{"formula": "rhombohedral ScOF", "sg": "R-3m", "xc": "r2SCAN", "density [g/cm³]": 4.09, "energy above competing phases [meV/atom]": 75, "cohesive energy [eV/atom]": 6.58}
{"formula": "a-Ti32Zr26W24B18", "xc": "r2SCAN", "remark": "a learned potential made the glass", "density [g/cm³]": 8.55}
{"formula": "triclinic Si3O6S", "sg": "P1", "xc": "r2SCAN", "density [g/cm³]": 2.28, "energy above competing phases [meV/atom]": 16, "cohesive energy [eV/atom]": 6.10}
{"formula": "Hf7Sn8RuF48", "sg": "I4/mmm", "xc": "r2SCAN0", "density [g/cm³]": 4.01, "energy above competing phases [meV/atom]": 122}